| compound | symmetry | method | calculated band gap [eV] |
|---|---|---|---|
| β-vanadyl phosphate | - | DFT-HSE06 | 3.4 |
| orthorhombic C5H5Br2N | Pca21 | HSE06+D3(BJ) | 3.6 |